Simulation summary

* WNb2S4Se2 (P3m1): GFN1-xTB (tight binding) (remark: doubtful: it relaxed to a cell whose proportions differ from the given one's by over 8%) unit cell volume (Z = 1) 156.6 Å³
* Pb4HfZrSn2O12 (Amm2): PBEsol unit cell volume 559.6 Å³, number of atoms in the cell 40
* ZnGa$_{3}$Si$_{4}$ (Imm2): PBEsol conventional cell volume (Z = 2) 263.0 Å³, volume per atom 16.44 Å³
* CTe2 (P42/mnm): r²SCAN+D3(BJ) unit cell volume (6 atoms) 218.6 Å³, volume per atom 36.43 Å³
* AlB$_{4}$P$_{5}$ (R3m): HSE06 unit cell volume (hexagonal axes, Z = 3) 394.5 Å³, volume per atom 13.15 Å³
* Ta2WNb2MoC3N3 (Cm): PBEsol unit-cell volume (24 atoms) 249.9 Å³
* LiZnAsO$_{4}$ (I$\bar{4}$): PBEsol unit-cell volume (Z = 2) 181.1 Å³
* KNa4SnSb3 (P21/c): r²SCAN+rVV10 volume of the conventional unit cell (36 atoms) 1101 Å³, volume per atom 30.57 Å³
* HgInPS (R3m): PET-MAD-S 1.6 (machine-learned potential) unit cell volume (hexagonal axes) 309.7 Å³, number of formula units Z 3
* In$_{4}$As$_{3}$Sb (R3m): GFN1-xTB (tight binding) cell volume (hexagonal axes) 712.9 Å³, number of formula units Z 3
* Ti$_{2}$CuAl$_{3}$ (P3m1): r²SCAN cell volume (6 atoms) 94.25 Å³
* Y2TiHf3Ir6 (Immm): HSE06 cell volume (24 atoms) 423.0 Å³
* delta-tantalum mononitride: PBE volume of the unit cell 86.21 Å³, number of atoms in the cell 8
* MgAgPdAu (Pmmm): rMS-RPBEl volume of the unit cell (4 atoms) 65.37 Å³
* GeSnO4 (C2): PBEsol unit-cell volume 479.5 Å³, number of formula units Z 4
* Ag$_{2}$ZrF$_{6}$ (P$\bar{3}$1m): MS0 unit cell volume (Z = 1) 144.4 Å³
* Y$_{3}$RhAl$_{3}$Ge$_{2}$ (P$\bar{6}$2m): r²SCAN conventional cell volume 176.8 Å³, number of formula units Z 1
* OsCo (Pm$\bar{3}$m): PBEsol cell volume (Z = 1) 24.34 Å³
* Ce$_{3}$FeN (Pm$\bar{3}$m): PBEsol (remark: not the ground state) volume of the unit cell 105.0 Å³, number of atoms in the cell 5, volume per atom 20.99 Å³
* CdSnSe$_{2}$ (P$\bar{6}$m2): r²SCAN+rVV10 unit-cell volume (Z = 2) 271.3 Å³
* SrZnSe$_{2}$ (Pmn2$_{1}$): r²SCAN+rVV10 cell volume V (Z = 2) 211.5 Å³
* Rb$_{4}$H$_{4}$TeS$_{3}$ (Cm): PBEsol conventional cell volume (24 atoms) 591.6 Å³, volume per atom 24.65 Å³
* Ti$_{3}$W$_{5}$ (Pmm2): PBEsol unit cell volume (8 atoms) 127.2 Å³, volume per atom 15.90 Å³
* Pd$_{2}$RhAl$_{3}$ (P$\bar{3}$m1): PBEsol unit cell volume 82.75 Å³, number of atoms in the cell 6, volume per atom 13.79 Å³